CsCrBr3 (space group P4/mbm) was studied in r2SCAN+U+rVV10, where its magnetic moment equals 4.0 μB/formula unit.
CoPt2 (space group No. 139) was studied in DFT-PBEsol, where its magnetic moment equals 2.58 μB/formula unit.
Within DFT-r2SCAN, NpPuS3 (space group No. 62) is found to have a magnetic moment of 9.0 μB/formula unit.
Pr2Fe2O3Se2 (space group No. 139) was studied in DFT-HSE06 (remark: other calculations of this phase find no net moment), where its magnetic moment equals 12.00 μB/formula unit.
Within r2SCAN+rVV10, Bi2MnTe4 (manganese bismuth telluride) (space group No. 166) is found to have a magnetic moment of 0.00 μB/formula unit.
ZrRu3C (space group No. 221) was studied in DFT-r2SCAN, where its magnetic moment equals 0.00 μB/formula unit.
Ca2FeO4 (space group No. 157) was studied in r2SCAN+U, where its magnetic moment equals 0.00 μB/formula unit.
Ti8B16H (space group No. 156) was studied in DFT-r2SCAN, where its magnetic moment equals 0.00 μB/formula unit.
MnZnCr3O8 (space group P63mc) was studied in DFT-r2SCAN (remark: another spin order may be lower), where its magnetic moment equals 11.00 μB/formula unit.
Bi2FeScO6 (space group No. 7) was studied in r2SCAN+U, where its magnetic moment equals 0.00 μB/formula unit.
Within DFT-r2SCAN, Ti6SiC4 (space group Cmcm) is found to have a magnetic moment of 0.00 μB/formula unit.
Within PBEsol+SOC, Sr2CoPd3Zn4 (space group P-4m2) is found to have a magnetic moment of 0.35 μB/formula unit.